Simulation summary

1. ScIn3S6 in No. 146: r2SCAN refractive index for light polarized perpendicular to the c axis 2.791, n (E ∥ c) 2.770
2. Ru2SbAs3 in Pm: r2SCAN refractive index for polarisation parallel to the b-axis 4.164, refractive index for light polarized at θ = 85° from z and φ = 0° from x 4.531, refractive index for light polarized at θ = 5° from z and φ = 180° from x 4.979
3. ZnInAlTeSe3 in P1: r2SCAN refractive index for light polarized at θ = 78° from z and φ = −46° from x 2.575, refractive index for light polarized at θ = 17° from z and φ = 86° from x 2.608, refractive index for light polarized at θ = 77° from z and φ = −138° from x 2.659
4. RbCu2VS4 in No. 40: r2SCAN refractive index for light polarized along the a axis 2.276, refractive index for polarisation parallel to the b-axis 2.176, n (E ∥ c) 2.509